DFT results

HSE06 hybrid DFT run on C8H22Br2Si3 (C2/c, #15) finished: theoretical electronic band gap = 4.91 eV
r2SCAN+rVV10 run on C3H10ClNO3 (P2_12_12_1, #19) finished: EFG Vzz (N) = 2.69 ×10²¹ V/m², (Vxx − Vyy)/Vzz at the N site = 0.25, N NQCC (absolute value) = 1.33 MHz, max. NQR freq. (N) = 1.08 MHz, EFG Vzz (Cl) = 1.57 ×10²¹ V/m², (Vxx − Vyy)/Vzz at the Cl site = 0.81
r2SCAN+rVV10 run on Ba2CaIn2P4 (C2/m, #12), at 300 K finished: median mean free path of heat-carrying phonons = 27 nm, median speed of heat-carrying phonons = 2.1 km/s, median τ of heat-carrying phonons = 12 ps
r2SCAN meta-GGA run on TaVMoO6 (P-31c) finished: average spin moment per V atom including induced moments = 1.92 μB, average spin moment per Mo atom including induced moments = 2.07 μB
r2SCAN+U run on Ac3NiAl2O9 (P-3m1) finished: density of states at the Fermi level with spin-orbit coupling = 0.12 per eV per atom
r2SCAN meta-GGA run on RhSn2 (Cmce, #64), paired Rh-on-Sn and Sn-on-Rh antisites, charge: 0 finished: formation energy of a pair of neighbouring anti-site defects = 2.88 eV
r2SCAN meta-GGA run on HfZr2N3 (Immm, #71) finished: enthalpy of formation = -1.92 eV per atom
r2SCAN meta-GGA run on Y4Si3 (I-43d, #220), (211)-oriented surface, top layer Y, then Y and Si finished: electron work function = 2.41 eV
r2SCAN meta-GGA run on Pb2O3 (lead sesquioxide) (R-3, #148), (01-18)-oriented surface, top layer a half layer of O, then Pb, a half layer of O and Pb finished: surface relaxation Δz of the outer O atoms (relative to the slab center, outward positive) = -0.45 angstrom
r2SCAN+rVV10 run on C13H14Cl2N2Zn (P21/m) finished: Zn NQCC (absolute value) = 10.5 MHz, max. NQR freq. (Zn) = 3.09 MHz
r2SCAN meta-GGA run on Sr2Rh2Ir (Immm), 193Ir Mössbauer spectrum finished: chemical isomer shift of Ir relative to iridium metal = 1.51 mm/s
r2SCAN+rVV10 run on orthorhombic Mo2C (010)/A15 Nb3Au (110) finished: interface separation energy = 5.12 J m⁻², d_min (film–substrate) = 2.14 angstrom, work function difference (Mo2C minus Nb3Au) = 0.168 eV
r2SCAN meta-GGA run on BaRh2O6 (P-31m, #162) finished: Drude plasma energy ħΩ_p = 0.43 eV, √⟨v_F²⟩ = 1.03 ×10⁵ m/s, resistivity–mean free path product (ρλ) = 328 ×10⁻¹⁶ Ω m², smallest intraband plasma frequency = 0.35 eV, ωp,max = 0.46 eV, resistivity–mean free path product along the best axis = 320 ×10⁻¹⁶ Ω m²
r2SCAN+U run on CoF3 (cobalt trifluoride) (C2/m, #12) finished: magnetization M = 0.00 Bohr magnetons per atom
r2SCAN with HSE06 band edges run on delta′-strontium metasilicate (P2_1/c, #14), Li substitutional on Sr, site 4e at 0.22 0.1 0.13 (remark: further charges may be stable) finished: acceptor level (0/−1) above Ev = 1.59 eV, acceptor level (0/−1) below Ec = 4.92 eV
r2SCAN+rVV10 run on Na3ScPa2Te6 (C2/m, #12) finished: magnetization M = 0.00 Bohr magnetons per atom
DD-RSH-CAM run on Mg2Cd3TeS4 (I-4m2, #119), In substitutional on Cd, site 4e at 0 0 0.19 (remark: further charges may be stable) finished: transition level (+1/−1) above Ev = 2.22 eV, transition level (+1/−1) below Ec = 0.09 eV
r2SCAN meta-GGA run on CsNaHfO3 (Cmcm, #63), at 300 K finished: lattice thermal conductivity along the a axis = 3.6 W/(m·K), κ_lat (b axis) = 2.3 W/(m·K), c-axis lattice thermal conductivity = 6.2 W/(m·K)
r2SCAN meta-GGA run on Ag2InBSe4 (I-4, #82), neutral B vacancy, B-rich finished: E_form = 2.14 eV
r2SCAN meta-GGA run on Y2Pt4Ga3Al (P-4m2, #115) finished: ε2^inter(3 eV) = 8.0, ε2^inter(5 eV) = 7.2
r2SCAN meta-GGA run on SrPdGa2Si (Imm2, #44) finished: EFG Vzz (Sr) = 0.84 ×10²¹ V/m², (Vxx − Vyy)/Vzz at the Sr site = 0.58, Sr NQCC (absolute value) = 6.19 MHz, max. NQR freq. (Sr) = 1.00 MHz, EFG Vzz (Pd) = 3.31 ×10²¹ V/m², (Vxx − Vyy)/Vzz at the Pd site = 0.20
r2SCAN meta-GGA run on SrCuOSe (P63mc) finished: logarithmic derivative of the magnetic moment with respect to volume = 1.69, bulk modulus (K) = 61.7 GPa
DFT-LDA run on MnPt2 (Pnma, #62) finished: theoretical electronic band gap = 0.00 eV
r2SCAN meta-GGA run on Zr3Pd2PtGa3 (P-6, #174) finished: L* = 79, CIELAB a* = -3, CIELAB b* = 5, chroma (C*ab) = 6